Computed values

Formula; Symmetry; Method; Conventional cell volume [Å³]; Number of formula units Z; Volume per atom [Å³]
hexagonal Os2Lu; #194; r2SCAN meta-GGA; 207.4; 4; 17.28